Computed values

| crystal | symmetry | system | method | result |
|---|---|---|---|---|
| SnCd₃Rb₂P₄ | Cm, No. 8 | - | r²SCAN+rVV10 | Sn-site V_zz -7.24 ×10²¹ V/m²; EFG asymmetry parameter η at the Sn site 0.76 |
| NbGeTe₄ | Cmc2₁, No. 36 | 2D slab, thickness of 2 layers | r²SCAN+D3(BJ) | average nearest-neighbor distance 2.736 Å; thickness d from the bottommost to the topmost atom 15.33 Å; average interlayer distance d 8.092 Å |
| Mo₂Sb₂O₁₁ | R3̄m, No. 166 | - | r²SCAN+rVV10 | distance between the nearest molybdenum and oxygen atoms 1.70 Å; distance between the nearest antimony and oxygen atoms 1.89 Å |
| SrMn(SO4)2 | R-3 | (10-14) surface, ending in O over O and O, from the bulk band edges | hybrid DFT (HSE06) | surface ionization potential (IP) 7.7 eV |
| Ta4Ag | I4/m | - | DFT (PBEsol) | density of electronic states g(E) within roughly 0.2 eV on either side of the Fermi level 0.843 states/eV per atom; polycrystalline shear modulus in the Voigt-Reuss-Hill approximation 59.52 GPa; Young's modulus (Voigt–Reuss–Hill average) 161.6 GPa; second-order elastic constant C11 260.9 GPa; second-order elastic constant C12 127.8 GPa; second-order elastic constant C13 169.3 GPa |
| Cu₄Se₃Br | Pmn2₁, No. 31 | - | DFT (r2SCAN) | E_form -0.2 eV per atom |
| Al₃RuBa | Pm3̄m, No. 221 | - | DFT (r2SCAN) | unscreened Drude plasma frequency ħω_p 3.02 eV; lowest volume plasmon energy E_p 12.66 eV; solar absorptance α_s (opaque) 61 %; daylight transmission at 10 nm thickness 30 %; average interband ε₂ between 800 and 2500 nm 6.3 |
| V₃B₄ | Immm, No. 71 | V 2p core level, reference: vanadium, in space group 229 | DFT (r2SCAN) | Fermi-level-referenced binding energy (BE) 513.04 eV; binding energy shift ΔE_B 0.94 eV; initial-state contribution to the binding energy shift 0.87 eV; final-state contribution to the CLS 0.07 eV |
| FeMnSrAs₂ | I4̄m2, No. 119 | - | DFT (r2SCAN) | plasma frequency 0.33 eV; RMS Fermi velocity 1.34 ×10⁵ m/s; interconnect figure of merit ρλ 678 ×10⁻¹⁶ Ω m²; lowest plasma frequency ω_p 0.28 eV; largest principal value of ω_p 0.34 eV; ρ_0λ along the best axis 628 ×10⁻¹⁶ Ω m² |
| In₀.₃₁₂₅Ga₀.₆₈₇₅As₀.₀₆₂₅Sb₀.₉₃₇₅/In₀.₅Al₀.₅As₀.₅₆₂₅Sb₀.₄₃₇₅ heterostructure on GaSb(001) | - | - | HSE06 with spin–orbit coupling | band offset CBM(In₀.₅Al₀.₅As₀.₅₆₂₅Sb₀.₄₃₇₅) − CBM(In₀.₃₁₂₅Ga₀.₆₈₇₅As₀.₀₆₂₅Sb₀.₉₃₇₅) 0.102 eV; band offset VBM(In₀.₃₁₂₅Ga₀.₆₈₇₅As₀.₀₆₂₅Sb₀.₉₃₇₅) − VBM(In₀.₅Al₀.₅As₀.₅₆₂₅Sb₀.₄₃₇₅) 0.577 eV; calculated E_g(In₀.₃₁₂₅Ga₀.₆₈₇₅As₀.₀₆₂₅Sb₀.₉₃₇₅) 0.311 eV; calculated E_g(In₀.₅Al₀.₅As₀.₅₆₂₅Sb₀.₄₃₇₅) 0.990 eV |
| LaPt₂(110)/Au(110), lattice match 3 | - | - | r²SCAN+rVV10 | interfacial work of separation 2.83 J/m²; minimum atom–atom distance between film and substrate 2.70 Å; work function difference (LaPt₂ minus Au) -2.26 eV |
| C₈H₇CuF₃N₄O₄S | Cc, No. 9 | - | r²SCAN+rVV10 | absolute value of the nuclear quadrupole coupling constant of sulfur 3.32 MHz; frequency of the uppermost S NQR line 1.74 MHz |